Within r2SCAN+rVV10, orthorhombic GeAs₂S₅ (space group Pba2) is found to have a net magnetic moment of 0.00 μB/atom.
Within r2SCAN+U, monoclinic CoCr(PO₄)₂ (space group P2₁/m) is found to have a net magnetic moment of 0.08 μB/atom.
Within r²SCAN, orthorhombic Ti₈MoGa₂ (space group Immm) is found to have a net magnetic moment of 0.00 μB/atom.
Within r2SCAN+U, rhombohedral LaNpO₄ (space group R-3m) (remark: the magnetic order is undecided) is found to have a net magnetic moment of 0.33 μB/atom.